## Au<sub>2</sub>KCsCl<sub>8</sub> (space group #5), 1:1 superlattice
HSE06 results
average distance d<sub>avg</sub> from K to the 10 nearest atoms: 3.541 Å
average distance d<sub>avg</sub> from Cs to the 10 nearest atoms: 3.677 Å